DFT results

| crystal | space group | case | functional | remark | result |
|---|---|---|---|---|---|
| trigonal Au2Zr5N4 | P-3m1 | - | r2SCAN meta-GGA | - | ΔEf -1.5 eV atom⁻¹ |
| trigonal CaMg2As2 | P-3m1 | self-trapped hole | r2SCAN meta-GGA | no self-trapped carrier was found | polaron stabilization energy 0.00 eV |
| tetragonal CaZn4Se5 | I-4m2 | - | PET-MAD-S 1.6 (machine-learned potential) | - | ΔEf -1.1 eV atom⁻¹ |
| cubic Ti6In2H | Fm-3m | - | r2SCAN meta-GGA | - | occupation n_3d per Ti atom 2.9; titanium 3d band centre (filled states only, Fermi level at zero) -1.27 eV; occupation n_5s per In atom 1.2; indium 5s band centre (filled states only, Fermi level at zero) -6.46 eV; occupation n_5p per In atom 2.7; indium 5p band centre (filled states only, Fermi level at zero) -2.53 eV |
| BaI2 | P-62m | - | r²SCAN+rVV10 and r²SCAN | - | max. thickness-shear k² 17.3 %; highest e31,f under substrate clamping 0.66 C m⁻²; largest energy harvesting figure of merit e31,f²/ε 4.6 GPa |
| MnCo4Pd4 | I4/mmm | - | DFT (PBEsol) | - | polycrystalline transverse sound velocity 2.649 km s⁻¹; Debye temperature from elastic wave velocities 378.3 K |
| orthorhombic BaMo2O5(SeO3)2 | Cmc21 | - | r2SCAN meta-GGA | - | average electron effective mass 3.60 mₑ |
| monoclinic AuBiO2(001) | P21/m | 11.8-Å-thick slab | DFT (PBEsol) | - | calculated lowest direct bandgap 1.761 eV |